AsBe2H2Li (space group P2_1/m) by r²SCAN => EFG Vzz (Li) 0.065 ×10²¹ V/m², EFG asymmetry parameter η at the Li site 0.92, modulus of the lithium nuclear quadrupole coupling e²Qq/h 0.063 MHz, highest Li NQR frequency 0.036 MHz, EFG Vzz (Be) -0.19 ×10²¹ V/m², EFG asymmetry parameter η at the Be site 0.32
Ca3Ga3PdSi2 (space group P-62m) by r²SCAN => EFG Vzz (Si) -6.10 ×10²¹ V/m², EFG asymmetry parameter η at the Si site 0.00